Q: What does r²SCAN give for Co1 Ge1 Sc1 [P-62m]?
A: The Curie Weiss temperature is -199 K.

Q: What does r²SCAN+rVV10 give for a self-trapped electron in BeCdSn2As4 [I-4] (remark: no self-trapped carrier was found)?
A: The trapping energy is 0.00 eV.